{"formula": "ZrNi2Ga/gallium nitride (000-1) interface", "xc": "DFT-r2SCAN", "interfacial energy [J m⁻²]": 0.61}